| Crystal | Space group | Functional | Single-layer total magnetization [μB per formula unit] | Overall nucleus-to-nucleus thickness of the 2D sheet [Å] | d_interlayer (bulk) [Å] | Shortest interlayer contact distance d_min [Å] |
|---|---|---|---|---|---|---|
| C4H6CuN8 | P21/c | r2SCAN+rVV10 | 1 | 4.93 | 6.29 | 2.18 |
| orthorhombic Cr2Se2IBr | Pmm2 | r2SCAN+rVV10 | 6 | 5.86 | 8.26 | 3.96 |